DFT results

r2SCAN+rVV10 predicts that PdC8O2N2H10I2 (space group P-1) has a unit cell volume (Z = 1) of 317.8 Å³ and a volume per atom of 12.71 Å³.
PET-OMAD-S+D3(BJ) (machine-learned potential) gives CsKTeBr4I2 (space group I-4m2) a unit cell volume (18 atoms) of 621.0 Å³.
PET-MAD-S 1.6 (machine-learned potential) gives SnGe$_3$S$_4$ (space group C2/m) a unit cell volume of 343.6 Å³ and a number of formula units Z of 2.
DFT (PBEsol) gives Li2YScS4 (space group P2/m) a unit cell volume (Z = 1) of 147.7 Å³ and a volume per atom of 18.46 Å³.
HSE03 gives Pd$_2$PtAl (space group P4/mmm) a unit cell volume of 58.10 Å³, a number of atoms in the cell of 4 and a volume per atom of 14.53 Å³.
optB88-vdW gives NiAs-type IrSn (space group P63/mmc) a unit cell volume (4 atoms) of 80.56 Å³.
DFT (r2SCAN) predicts that MgZnSi$_2$O$_6$ (space group R3) has a unit cell volume (hexagonal axes, 30 atoms) of 266.0 Å³.
HSEsol predicts that YHfIr2Al (space group I-4m2) has a unit cell volume (Z = 2) of 192.3 Å³.
AM05 predicts that spinel Sn$_3$N$_4$ has a unit cell volume (56 atoms) of 741.6 Å³.
SevenNet-0 (machine-learned potential) gives AuAg$_2$In (space group P3m1) a unit cell volume (Z = 1) of 78.75 Å³ and a volume per atom of 19.69 Å³.
DFT (r2SCAN) predicts that PtAg2 (space group P-3m1) has a unit cell volume (Z = 1) of 48.95 Å³.
hybrid DFT (HSE06) gives ZnAl$_2$Te$_4$ (space group I$\bar{4}$2m) a unit cell volume (14 atoms) of 432.2 Å³ and a volume per atom of 30.87 Å³.
DFT (r2SCAN) predicts that Lu6O7S2 (space group R-3) has a unit cell volume (hexagonal axes) of 654.8 Å³ and a number of formula units Z of 3.
RPBE gives Ti3GeC2 (space group P63/mmc) a unit cell volume (12 atoms) of 151.7 Å³.
r2SCAN+U gives SrLaFeO$_4$ (space group I4mm) a unit cell volume of 190.4 Å³, a number of formula units Z of 2 and a volume per atom of 13.60 Å³.
DFT (r2SCAN) gives Mn6NiBi2 (space group P-62m) a unit cell volume (9 atoms) of 168.3 Å³.
MACE-MPA-0 (machine-learned potential) predicts that Ti$_6$CoCu (space group P$\bar{6}$m2) has a unit cell volume of 121.3 Å³, a number of atoms in the cell of 8 and a volume per atom of 15.17 Å³.
DFT (r2SCAN) predicts that In$_2$GaAlAs$_4$ (space group Pm) has a unit cell volume of 204.6 Å³ and a number of formula units Z of 1.
PET-MAD-S 1.6 (machine-learned potential) gives Cu3AgV4O12 (space group Im-3) a unit cell volume (Z = 2) of 378.6 Å³.
TM predicts that CdZn$_3$O$_4$ (space group P$\bar{4}$m2) has a unit cell volume of 104.0 Å³ and a number of formula units Z of 1.
MACE-MPA-0 (machine-learned potential) predicts that In$_4$N$_3$P (space group Cm) has a unit cell volume (16 atoms) of 291.9 Å³ and a volume per atom of 18.24 Å³.
DFT (PBEsol) predicts that Ta$_3$Ru$_2$Al (space group P4/mmm) has a unit cell volume of 95.93 Å³, a number of atoms in the cell of 6 and a volume per atom of 15.99 Å³.
AM05 predicts that Hf$_2$RuZn (space group P4/mmm) has a unit cell volume (Z = 1) of 67.32 Å³.
DFT (r2SCAN) predicts that Ca2Rh12Ge7 (space group P-6) has a unit cell volume (Z = 1) of 327.6 Å³ and a volume per atom of 15.60 Å³.